Computed values

* LaTa5N4 (C2/m): DFT-r2SCAN density ρ 13.20 g/cm3, energy relative to competing phases 65 meV per atom, energy of cohesion 7.45 eV per atom, density of states at the Fermi level 0.29 per eV per atom
* glassy Hf13.5Al12.8Zr9.2O64.5: r²SCAN+rVV10 (remark: a learned potential made the glass) density ρ 6.505 g/cm3, Young's modulus (Y) 145.868 GPa, average coordination number of the cations 5.792, mean bond length 2.030 angstrom, ΔE_f -3.536 eV per atom
* orthorhombic B4MgMn2 (Immm, no. 71): DFT-r2SCAN density ρ 4.73 g/cm3, energy of cohesion 4.98 eV per atom, density of states at the Fermi level 0.303 per eV per atom
* glassy Mg16.5Al13.5Si8.7Na4.8O56.5: r²SCAN+rVV10 (remark: a learned potential made the glass) density ρ 2.79 g/cm3
* β-MoSi2 (P6222): DFT-r2SCAN density ρ 6.33 g/cm3, energy relative to competing phases 30 meV per atom, energy of cohesion 5.43 eV per atom; vs lab value: density 6.29 g/cm³ (C40, hexagonal, X-ray)
* orthorhombic Au7CsK2 (Cmmm, no. 65): DFT-r2SCAN density ρ 9.58 g/cm3, energy relative to competing phases 18 meV per atom, energy of cohesion 2.93 eV per atom, density of states at the Fermi level 0.16 per eV per atom
* β-AlLiO2: DFT-r2SCAN density ρ 2.72 g/cm3, energy of cohesion 5.67 eV per atom; vs lab value: density 2.685 g/cm³ (β, orthorhombic)
* tetragonal FeNi6Ti (P4/mmm, no. 123): DFT-r2SCAN density ρ 8.50 g/cm3, energy relative to competing phases 36 meV per atom, energy of cohesion 4.92 eV per atom, density of states at the Fermi level 0.59 per eV per atom
* glassy Si31.8Mg7.9O38N22.3: a learned potential density ρ 2.676 g/cm3, number of atoms per unit volume 80.374 atoms/nm³, average coordination number of the cations 4.139
* KAgHfTe3 (P21/m): DFT-r2SCAN density ρ 6.25 g/cm3, energy relative to competing phases -36 meV per atom, energy of cohesion 3.73 eV per atom
* orthorhombic BaLa2O4 (Pnma, no. 62): DFT-r2SCAN density ρ 6.34 g/cm3, energy relative to competing phases -13 meV per atom, energy of cohesion 6.47 eV per atom
* orthorhombic Co4EuKP4 (Cmmm, no. 65): DFT-r2SCAN density ρ 5.58 g/cm3, energy relative to competing phases 34 meV per atom, energy of cohesion 4.26 eV per atom, density of states at the Fermi level 0.53 per eV per atom
* orthorhombic Cr2Ir3Ti (Pmma, no. 51): DFT-r2SCAN density ρ 14.33 g/cm3, energy relative to competing phases 26 meV per atom, energy of cohesion 6.00 eV per atom, density of states at the Fermi level 0.77 per eV per atom
* tetragonal As3AuLa2Pt4 (P-4m2, no. 115): DFT-r2SCAN density ρ 12.2 g/cm3
* tetragonal PPd5Tl (P4/mmm, no. 123): DFT-r2SCAN density ρ 11.48 g/cm3, energy relative to competing phases -39 meV per atom, energy of cohesion 4.16 eV per atom, density of states at the Fermi level 0.15 per eV per atom
* amorphous Si57Mg43 oxide: r²SCAN+rVV10 (remark: a learned potential made the glass) density ρ 2.671 g/cm3, Young's modulus (Y) 90.072 GPa, average coordination number of the cations 4.323, mean bond length 1.814 angstrom, ΔE_f -2.979 eV per atom
* NbFe4B2 (Cmmm): DFT-r2SCAN density ρ 7.59 g/cm3
* tetragonal Cs2H6LuRb (I4/m, no. 87): DFT-r2SCAN density ρ 3.95 g/cm3, energy relative to competing phases 36 meV per atom, energy of cohesion 2.44 eV per atom
* trigonal HfPtSe6Sn (P312, no. 149): r²SCAN+rVV10 density ρ 7.044 g/cm3, mean nearest-neighbour (NN) spacing 2.570 angstrom, cell parameter a 6.469 angstrom, cell parameter along the c axis 6.284 angstrom, average bond length from Se to its 3 closest atoms 2.640 angstrom
* tetragonal Al2BrI2P (I-42d, no. 122): DFT-r2SCAN density ρ 3.68 g/cm3, energy relative to competing phases 45 meV per atom, energy of cohesion 3.23 eV per atom
* monoclinic Fe3Ge2Zr (P21/m, no. 11): DFT-r2SCAN density ρ 7.58 g/cm3, energy relative to competing phases 83 meV per atom, energy of cohesion 4.84 eV per atom, density of states at the Fermi level 0.39 per eV per atom
* Sc2In2N3 (R-3m): DFT-r2SCAN density ρ 6.33 g/cm3, energy relative to competing phases 172 meV per atom, energy of cohesion 4.99 eV per atom, density of states at the Fermi level 0.16 per eV per atom
* PNO2Cl6 (C2/m): rev-vdW-DF2 density ρ 2.297 g/cm3, mean nearest-neighbour (NN) spacing 1.861 angstrom, unit-cell parameter b 6.644 angstrom, β (conventional cell) 101.0 degrees, d_avg (Cl site to first-shell neighbours) 2.170 angstrom
* LaSi2 (P6/mmm): DFT-r2SCAN density ρ 4.98 g/cm3, energy relative to competing phases 33 meV per atom, energy of cohesion 5.09 eV per atom, density of states at the Fermi level 0.69 per eV per atom; vs lab value: LaSi2 (I41/amd): density 5.1 g/cm³
* Pu2C3-type C3La2: DFT-r2SCAN density ρ 6.04 g/cm3, energy relative to competing phases 14 meV per atom, energy of cohesion 6.44 eV per atom, density of states at the Fermi level 0.46 per eV per atom; vs lab value: density 6.07 g/cm³ (Pu2C3 type, X-ray)
* orthorhombic Ac6I6O5 (Pmm2, no. 25): r²SCAN+rVV10 density ρ 7.29 g/cm3, energy relative to competing phases 12 meV per atom, energy of cohesion 5.55 eV per atom
* tetragonal Ag2As2Ba (I4/mmm, no. 139): DFT-r2SCAN density ρ 7.09 g/cm3
* cubic AsMgNa (F-43m, no. 216): DFT-r2SCAN density ρ 2.96 g/cm3, energy relative to competing phases 83 meV per atom, energy of cohesion 2.59 eV per atom
* tetragonal AsIn3N2 (I-4m2, no. 119): DFT-r2SCAN density ρ 6.445 g/cm3, mean nearest-neighbour (NN) spacing 2.270 angstrom, cell parameter a 3.814 angstrom, cell parameter along the c axis 15.85 angstrom, average distance from the N site to its 4 nearest neighbors 2.214 angstrom
* La2CuPdO6 (P21/c): DFT-r2SCAN density ρ 7.34 g/cm3
* CsPt4Cd4 (P4/mmm): DFT-r2SCAN density ρ 11.75 g/cm3, energy relative to competing phases 116 meV per atom, energy of cohesion 3.33 eV per atom, density of states at the Fermi level 0.31 per eV per atom
* tetragonal KO6SrTaTi (P4mm, no. 99): r²SCAN+rVV10 density ρ 6.09 g/cm3, energy relative to competing phases 15 meV per atom, energy of cohesion 6.54 eV per atom